First-principles data

[DFT (r2SCAN)] Pt2AuZn (#166): width of the photon-energy range with hyperbolic dispersion = 0.00 eV, average interband contribution to Im(ε) in the 800–2500 nm range = 30
[DFT (r2SCAN)] Ba4CdIn (#123): width of the photon-energy range with hyperbolic dispersion = 0.00 eV, average interband contribution to Im(ε) in the 800–2500 nm range = 26
[DFT (r2SCAN)] Rh2PtIn3 (#164): width of the photon-energy range with hyperbolic dispersion = 0.00 eV, average interband contribution to Im(ε) in the 800–2500 nm range = 18
[DFT (r2SCAN)] LaRh3Zn2 (#191): width of the photon-energy range with hyperbolic dispersion = 0.00 eV, average interband contribution to Im(ε) in the 800–2500 nm range = 48
[r2SCAN+rVV10] Y5SbTe5 (#12): width of the photon-energy range with hyperbolic dispersion = 0.00 eV, average interband contribution to Im(ε) in the 800–2500 nm range = 4.7
[r2SCAN+rVV10] HgBiAs (#156): width of the photon-energy range with hyperbolic dispersion = 0.00 eV, average interband contribution to Im(ε) in the 800–2500 nm range = 30
[DFT (r2SCAN)] YNi4Sb2 (#136): width of the photon-energy range with hyperbolic dispersion = 0.00 eV, average interband contribution to Im(ε) in the 800–2500 nm range = 36
[DFT (r2SCAN)] NdNiGa4 (#63): width of the photon-energy range with hyperbolic dispersion = 0.00 eV, average interband contribution to Im(ε) in the 800–2500 nm range = 47
[DFT (r2SCAN)] Y5Sc4In4 (#87): width of the photon-energy range with hyperbolic dispersion = 0.00 eV, average interband contribution to Im(ε) in the 800–2500 nm range = 36
[DFT (r2SCAN)] LaZrCu (#63): width of the photon-energy range with hyperbolic dispersion = 0.00 eV, average interband contribution to Im(ε) in the 800–2500 nm range = 42
[DFT (r2SCAN)] Sc5Pt2Au (#55): width of the photon-energy range with hyperbolic dispersion = 0.00 eV, average interband contribution to Im(ε) in the 800–2500 nm range = 35
[DFT (r2SCAN)] Ni2PdSe4 (P-1): width of the photon-energy range with hyperbolic dispersion = 0.00 eV, average interband contribution to Im(ε) in the 800–2500 nm range = 38
[DFT (r2SCAN)] AgAu3 (#194): width of the photon-energy range with hyperbolic dispersion = 0.00 eV, average interband contribution to Im(ε) in the 800–2500 nm range = 16
[DFT (r2SCAN)] Ca2Zn16Al (R3m): width of the photon-energy range with hyperbolic dispersion = 0.00 eV, average interband contribution to Im(ε) in the 800–2500 nm range = 59
[DFT (r2SCAN)] ScMo3B4 (#38): width of the photon-energy range with hyperbolic dispersion = 0.00 eV, average interband contribution to Im(ε) in the 800–2500 nm range = 44
[DFT (r2SCAN)] Sc8N5 (#166): width of the photon-energy range with hyperbolic dispersion = 0.08 eV, average interband contribution to Im(ε) in the 800–2500 nm range = 19